Simulation summary

CeI₃O₉ (P2₁/c) by r²SCAN -> mean electron effective mass 11.00 m_e
Nb₂Br₈Cl (P-1) by r²SCAN+rVV10 -> mean electron effective mass 1.80 m_e
Na2Co(AsO4)(CO3) (P21/m) by r²SCAN+U -> mean electron effective mass 1.20 m_e
GaNaAsH (P3m1) by r²SCAN -> mean electron effective mass 0.11 m_e